Computed values

Calculations on TaMoS4 (Pbcm) with r2SCAN yield a unit cell volume (24 atoms) of 470.4 Å³ and a volume per atom of 19.60 Å³.
With MACE-MPA-0 (machine-learned potential), we obtain for LiAlPb₂O₆ (lithium aluminum lead oxide) (P3̄1m) a unit cell volume of 118.6 Å³, a number of formula units Z of 1 and a volume per atom of 11.86 Å³.
Calculations on MoRu₂Si (molybdenum ruthenium silicide) (P4/mmm) with r2SCAN+SOC yield a volume of the conventional unit cell (Z = 1) of 53.66 Å³.
With PBE, we obtain for BGSe (BaGa₄Se₇) (Pc) a cell volume of 668.4 Å³ and a number of atoms in the cell of 24.
With PBEsol, we obtain for GaAl2As3 (P31m) a unit cell volume of 273.4 Å³ and a number of atoms in the cell of 12.
Calculations on Zr₄PdSn intermetallic (P4/mcc) with r2SCAN yield a cell volume V of 259.9 Å³ and a number of atoms in the cell of 12.
Calculations on Cu10AlSn (P-62m) with MACE-MPA-0 (machine-learned potential) yield a cell volume V (Z = 1) of 155.2 Å³.
Calculations on Zn₄HgSeTe₄ (Cm) with HSE06 yield a unit-cell volume of 576.5 Å³ and a number of formula units Z of 2.
Calculations on dipotassium tetrabromozincate (K₂ZnBr₄) (P2₁) with r2SCAN+rVV10 yield a unit-cell volume (14 atoms) of 448.7 Å³.
Calculations on Fr2Hg3Ge2S8 (P-1) with r2SCAN+rVV10 yield a volume of the conventional unit cell of 424.6 Å³ and a number of atoms in the cell of 15.
Calculations on Al₂Ga₂PN₃ (Pmm2) with MACE-MPA-0 (machine-learned potential) yield a volume of the unit cell (Z = 1) of 105.0 Å³.
Calculations on Ga₄N₂PAs (P3m1) with r2SCAN-L yield a volume of the conventional unit cell (Z = 1) of 130.0 Å³.
Calculations on YBaBS₄ (C2/m) with PBEsol yield a unit cell volume of 621.9 Å³, a number of atoms in the cell of 28 and a volume per atom of 22.21 Å³.
With LDA, we obtain for CdHg₃Se₄ (cadmium mercury selenide) (P4̄3m) a cell volume V of 223.8 Å³ and a number of formula units Z of 1.
With SCAN, we obtain for PtRhSi (platinum rhodium silicide) (F4̄3m) a unit-cell volume (12 atoms) of 173.1 Å³.
With HSE06+D3(BJ), we obtain for BiS2 (P21) a conventional cell volume of 270.3 Å³ and a number of formula units Z of 4.